Calculated properties

According to r2SCAN+rVV10 with HSE06 band edges, Te vacancy in SrLaSbTe [R3m] (in the growth that favours it most) (remark: further charges may be stable) has a formation energy with Fermi level at valence band top (charge +2) of -0.51 eV and a formation energy with Fermi level at valence band top (charge +1) of -0.07 eV.